Calculated properties

NbRuAs (F-43m) was studied in PBEsol, where its unit cell volume (Z = 4) equals 205.5 Å³. monoclinic LaZnIn (C2/m) was studied in MACE-MPA-0 (machine-learned potential), where its unit cell volume (Z = 4) equals 307.6 Å³. open-framework Si (Si24) (Cmcm) was studied in GFN1-xTB (tight binding), where its volume of the unit cell (24 atoms) equals 569.5 Å³. cubic perovskite strontium hafnium oxide was studied in PBEsol, where its cell volume V equals 68.71 Å³ and its number of formula units Z equals 1. Rh5MgAl4 (P4/mmm) was studied in PBEsol, where its conventional cell volume equals 134.0 Å³ and its number of formula units Z equals 1. cubic InRh₅S₈ (F4̄3m) was studied in r2SCAN, where its unit cell volume (Z = 4) equals 1015 Å³. Zr6NiGa2 (P-62m) was studied in PET-MAD-S 1.6 (machine-learned potential), where its conventional cell volume (Z = 1) equals 180.1 Å³ and its volume per atom equals 20.01 Å³. Within PBE, rhombohedral lead niobate (R3) is found to have a unit cell volume (hexagonal axes, 81 atoms) of 1155 Å³ and a volume per atom of 14.26 Å³. Within r2SCAN, Cu2HgSc2S5 (Cm) is found to have a cell volume of 437.2 Å³ and a number of atoms in the cell of 20. Within HSE06, monoclinic SrCa₂Ga₂As₄ (C2/m) is found to have a unit-cell volume of 483.2 Å³ and a number of formula units Z of 2. Ti6MnCo (Pmmm) was studied in PET-MAD-S 1.6 (machine-learned potential), where its conventional cell volume equals 120.8 Å³ and its number of formula units Z equals 1. orthorhombic BaZnIn₂Ge (Imm2) was studied in PBEsol, where its unit cell volume equals 252.7 Å³ and its number of atoms in the cell equals 10. CuMg2V2O8 (P21/c) was studied in r2SCAN+U, where its unit-cell volume equals 287.8 Å³ and its number of formula units Z equals 2. Within MACE-MPA-0 (machine-learned potential), tetragonal germanium disulphide (P4₂/mnm) is found to have a unit cell volume of 125.5 Å³, a number of formula units Z of 2 and a volume per atom of 20.92 Å³. Within MACE-MPA-0 (machine-learned potential), RbNbO3 (R3m) is found to have a unit cell volume (hexagonal axes, 15 atoms) of 216.5 Å³ and a volume per atom of 14.43 Å³. monoclinic CoNiSi₄ (C2/m) was studied in LDA, where its conventional cell volume (Z = 4) equals 298.7 Å³. Within PBE, tetragonal CaZrO₂Se (P4/mmm) is found to have a unit cell volume (5 atoms) of 94.38 Å³ and a volume per atom of 18.88 Å³. rhombohedral LaNi₂In (R3̄m) was studied in PBEsol, where its unit cell volume (hexagonal axes) equals 233.3 Å³ and its number of atoms in the cell equals 12. Ag4TeSeS6 (Cm) was studied in r2SCAN, where its volume of the conventional unit cell equals 553.0 Å³ and its number of formula units Z equals 2. α-wolfram was studied in PBE, where its unit-cell volume (2 atoms) equals 32.46 Å³. rhombohedral RbSn₂P₂ (R3̄m) was studied in rev-vdW-DF2, where its cell volume V (hexagonal axes) equals 412.3 Å³, its number of formula units Z equals 3 and its volume per atom equals 27.49 Å³. Within MACE-MPA-0 (machine-learned potential), tetragonal RuFe₂ZnC (P4/mmm) is found to have a unit cell volume (5 atoms) of 58.47 Å³. hexagonal Co₂PI (P6̄m2) was studied in SevenNet-0 (machine-learned potential), where its volume of the unit cell (4 atoms) equals 67.43 Å³. tetragonal Ti₂Co₄ZnAl (P4/mmm) was studied in PBEsol, where its unit-cell volume equals 94.52 Å³ and its number of formula units Z equals 1. MoMn3S4 (P-43m) was studied in SOGGA (remark: doubtful), where its conventional cell volume equals 148.3 Å³ and its number of atoms in the cell equals 8. cubic NiIn₄ (Im3̄m) was studied in HSEsol, where its volume of the unit cell (Z = 2) equals 220.2 Å³ and its volume per atom equals 22.02 Å³. Within PBEsol, trigonal ScAgNiGa (P3̄m1) is found to have a unit-cell volume (Z = 2) of 128.7 Å³ and a volume per atom of 16.08 Å³. Within rev-vdW-DF2, trigonal Ge₂Al₂S₅ (P3̄m1) is found to have a volume of the unit cell (Z = 1) of 171.5 Å³ and a volume per atom of 19.06 Å³. Within PBEsol, trigonal SrCaNi₃ (P3m1) is found to have a unit-cell volume (5 atoms) of 114.5 Å³. Within r2SCAN+U, Ca12Fe4GaAl3Zr8Si4O48 (C2) is found to have a volume of the unit cell of 1981 Å³ and a number of formula units Z of 2. Within r2SCAN, orthorhombic Ti₄Ni₃Cu (Pmm2) is found to have a unit cell volume of 108.2 Å³ and a number of atoms in the cell of 8. Co3Au3Sn2 (P-6m2) was studied in PET-OMat-S (machine-learned potential), where its unit cell volume (Z = 1) equals 131.2 Å³.